DFT results

compound	symmetry	system	theory	result
Na2HCl	R-3m, no. 166	+2% biaxial strain in the (0001) plane	LDA	strain-induced change in total energy 2.259 meV per atom; average in-plane stress (tensile positive) 1.020 GPa
WCsCl6	C2/c, no. 15	-	r2SCAN+U	formation energy -1.36 eV per atom
AlCuIr2Tb2	C2/m, no. 12	-	r2SCAN	formation energy -0.81 eV per atom
SnNaN	P63mc, no. 186	-	r2SCAN	highest hole effective mass in any crystal direction 3.29 mₑ; splitting between the top two valence bands at the VBM 1.07 eV; minimum CB to CB+1 separation ΔE_min around the CBM 1.33 eV; minimum VB1–VB2 splitting over states near the VBM 0.39 eV; average in-plane electron effective mass (r2SCAN) 0.23 mₑ